trigonal Al2 Cu1 Pt3 (space group #156), +2.4% (0001) biaxial strain; EAM (force field) (remark: doubtful: it relaxed to a cell whose proportions differ from the given one's by over 8%); E_strained − E_unstrained 14.74 meV/atom; ⟨σ∥⟩ (tension positive) 6.463 GPa
rhombohedral Al1 Lu1 S6 Y2 (space group #146); MACE-MPA-0+D3(BJ) (machine-learned potential) (remark: without LO-TO splitting); maximum zone-center phonon frequency (no LO-TO splitting) 353 cm⁻¹
orthorhombic Al2 Ga1 Hf3 Pd1 Rh2 (space group #38); r2SCAN+D3(BJ)-ATM+SOC (remark: doubtful: it includes the strain energy of another functional's geometry); ΔEf -0.88 eV/atom
La4Sn2O (space group P21/m); r2SCAN meta-GGA; compression modulus 48 GPa